Calculated properties

1. CaMnPtGe2 in I-4m2: r²SCAN field gradient Vzz (Ca) -0.51 ×10²¹ V/m², field gradient's asymmetry (Ca) 0.19, quadrupole coupling size (Ca) 0.506 MHz, highest NQR line (Ca) 0.108 MHz, field gradient's asymmetry (Mn) 0.99
2. HfNiGe in Pnma: r²SCAN electrons per atom (filled shells, Hf 5d) 3.1, band centre from the Fermi level (filled shells, Hf 5d) -2.82 eV, electrons per atom (filled shells, Ni 3d) 8.9, band centre from the Fermi level (filled shells, Ni 3d) -2.34 eV, electrons per atom (filled shells, Ge 4s) 1.3, band centre from the Fermi level (filled shells, Ge 4s) -9.79 eV
3. Rb3Ag2SnCl9 in P-3m1: r²SCAN+rVV10 interband ε2 (3 eV) 1.5, interband ε2 (5 eV) 1.4
4. ZnPS3/tin disulfide heterobilayer: HSE06 with r²SCAN's spin-orbit shift calculated lower sheet's gap 2.46 eV, calculated upper sheet's gap 3.43 eV